Calculated properties

Formula; Symmetry; Theory; Mean Ga–neighbor distance (6 nearest neighbors) [Å]
GaPuZn; Imma, no. 74; GGA-PBEsol; 2.704